According to hybrid DFT (HSE06), the (001) surface of Cd2SnGeP4 in I-4 (ending in half a plane of P over CdGe, from the bulk band edges) has a surface IP of 5.74 eV.

According to DFT (r2SCAN), La2Rh4GeSi3 in P-4m2 has a (ρλ)_max (worst transport axis) of 52.9 ×10⁻¹⁶ Ω m².

According to DFT (r2SCAN), Cu2SnO3 in Imm2 has an imaginary part of the dielectric constant due to interband transitions at 3 eV of 2.6 and an imaginary part of the dielectric constant due to interband transitions at 5 eV of 3.4.

At the DFT (LDA) level, CsNaPdSe2 in Imm2 shows a CBM effective mass of 0.59 m_e.